{"compound": "HfTe", "space_group": "P-6m2", "system": "element: Te", "method": "r²SCAN+rVV10, harmonic, at constant volume", "harmonic heat capacity CV at 298 K (r2SCAN) [J/(mol K)]": 48.0}
{"compound": "Pd3Rb2S4", "space_group": "Fmmm", "system": "element: Rb", "method": "r²SCAN, harmonic, at constant volume", "harmonic heat capacity CV at 298 K (r2SCAN) [J/(mol K)]": 207.9}
{"compound": "Ag2Pd2Lu3La2", "space_group": "I4/mmm", "system": "element: La", "method": "r²SCAN, harmonic, at constant volume", "harmonic heat capacity CV at 298 K (r2SCAN) [J/(mol K)]": 221.4}
{"compound": "HoHg", "space_group": "Pm-3m", "method": "r²SCAN, harmonic, at constant volume", "harmonic heat capacity CV at 298 K (r2SCAN) [J/(mol K)]": 49.4}